Computed values

r2SCAN run on ScPd4In3 (I4/mmm) finished: shear modulus = 41.4 GPa, Young's modulus E = 112 GPa, Poisson's ratio = 0.36, mass density = 9.71 g/cm³, hydrostatic bulk modulus = 133 GPa, universal elastic anisotropy index = 1.9
r2SCAN run on Li6Au5Cd (Immm) finished: computed electronic band gap = 0.00 eV
r2SCAN run on LaAuGa (Pnma) finished: real part of the dielectric function at 633 nm = 0.31, imaginary permittivity ε″ at 633 nm = 18
r²SCAN+U run on Rb2KCrF6 (I4/m) finished: F 2p PDOS per atom integrated over occupied states = 5.7, centre of gravity of the occupied F 2p states with respect to the top of the valence band = -3.44 eV
r2SCAN run on Rb3AgPu2O9 (P-3m1) finished: distance to the convex hull = 38 meV/atom, cohesive energy Ec = 4.57 eV atom⁻¹, mass density = 6.94 g/cm³, formation energy per atom including spin-orbit coupling = -2.170 eV atom⁻¹
r2SCAN run on AgAu7 (Fm-3m) finished: wavelength at the reflectance minimum = 440 nm, reflectivity at the dip = 38 %
r2SCAN run on CmSi2 (I4_1/amd) finished: size of the spin moment μS per curium atom with spin-orbit interaction included = 6.61 μB
r²SCAN with HSE06 band edges run on alpha-KHF2 (I4/mcm), interstitial Cu, in the growth that favours it most finished: defect formation energy at mid-gap = 2.36 eV
r²SCAN+rVV10 run on Cs6Br2Cl3F (C2/m) finished: distance to the convex hull = 73 meV/atom, cohesive energy Ec = 3.31 eV atom⁻¹, mass density = 3.69 g/cm³
r²SCAN+U run on CaFe3Ti4O12 (Im-3) finished: Ca-site Vzz = 0.00 ×10²¹ V/m², Fe-site Vzz = -18.3 ×10²¹ V/m², iron electric field gradient (EFG) asymmetry parameter = 0.55, Ti-site Vzz = -0.33 ×10²¹ V/m², titanium electric field gradient (EFG) asymmetry parameter = 0.00, Ti quadrupolar coupling constant CQ (absolute value) = 1.96 MHz
r2SCAN run on Sr8Bi4OF2 (I4/mmm), substitutional germanium impurity at the bismuth site (GeBi) (14-fold site), 1 out of 8 finished: substitution energy = 2.07 eV
r²SCAN+rVV10 run on Cs3Sc2CrTe6 (C2/m) finished: NV (300 K) = 1.2e+19 cm⁻³, VB1–VB2 splitting in the spin channel of the VBM = 0.00 eV, absolute energy difference between the majority- and minority-spin VBMs = 0.07 eV